Computed values

crystal	space group	method	result
body-centered cubic tin	-	PBEsol	volume of the conventional unit cell 51.70 Å³; number of atoms in the cell 2
Ga3Tl	Pmmn, no. 59	r2SCAN	volume of the conventional unit cell (8 atoms) 178.5 Å³
MoSeTe	P6_3mc, no. 186	rev-vdW-DF2	unit cell volume 136.6 Å³; number of formula units Z 2; volume per atom 22.76 Å³
barium metavanadate (BaV2O6)	Pbcn, no. 60	r2SCAN	cell volume V (36 atoms) 537.5 Å³
W3V2Ti2	R-3m, no. 166	PBEsol	unit cell volume (hexagonal axes, Z = 3) 313.0 Å³; volume per atom 14.90 Å³
PtSc2Se	Cmcm, no. 63	r2SCAN	conventional cell volume (Z = 4) 316.2 Å³
NbTaO4F2	Imm2, no. 44	r2SCAN	volume of the unit cell 243.7 Å³; number of formula units Z 2
Nb2Ba3O7	I4/mmm, no. 139	r2SCAN	cell volume V (Z = 2) 362.9 Å³
HClO3	P1	r2SCAN+D4	cell volume 143.1 Å³; number of formula units Z 2; volume per atom 14.31 Å³
Al4NPAs2	P-4m2, no. 115	HSE06	cell volume V (8 atoms) 146.5 Å³
BiLaRbKSe4	P2/m, no. 10	MS-B86bl	unit cell volume (Z = 1) 269.4 Å³; volume per atom 33.68 Å³
InAlSnO5	Pnnm	r2SCAN+rVV10	volume of the unit cell (Z = 4) 455.0 Å³
Y3Zn3Sn2	Cmcm	r2SCAN	volume of the conventional unit cell (Z = 4) 730.6 Å³; volume per atom 22.83 Å³
BiLi5O	P4/mmm, no. 123	r2SCAN	conventional cell volume (7 atoms) 120.9 Å³; volume per atom 17.27 Å³
BiSbSe3	R3m, no. 160	rev-vdW-DF2	unit cell volume (hexagonal axes, Z = 3) 430.6 Å³
vacancy-ordered double perovskite cesium zirconium bromide	Fm-3m, no. 225	r2SCAN+rVV10	volume of the conventional unit cell (Z = 4) 1260 Å³
AlZn17Y	R3m, no. 160	r2SCAN	cell volume V (hexagonal axes, Z = 3) 876.7 Å³; volume per atom 15.38 Å³
Al2Pd	Fm-3m, no. 225	r2SCAN	volume of the unit cell (Z = 4) 205.3 Å³
ilmenite-type manganese(II) titanate	-	r2SCANh	unit-cell volume (hexagonal axes) 322.5 Å³; number of atoms in the cell 30; volume per atom 10.75 Å³
Zn5Ca4Li3	P-6m2, no. 187	r2SCAN	volume of the unit cell 259.7 Å³; number of atoms in the cell 12
C14 Al2Ca	-	r2SCAN	unit-cell volume 255.2 Å³; number of formula units Z 4; volume per atom 21.27 Å³
Ge2SiN4	I-42d	MACE-MPA-0 (machine-learned potential)	unit cell volume (28 atoms) 310.0 Å³; volume per atom 11.07 Å³
Pb2H2O2ClBr	P3m1, no. 156	PBEsol	unit-cell volume (8 atoms) 151.9 Å³
Rh4Ti3Mg	R-3m, no. 166	r2SCAN	conventional cell volume (hexagonal axes, Z = 3) 353.5 Å³; volume per atom 14.73 Å³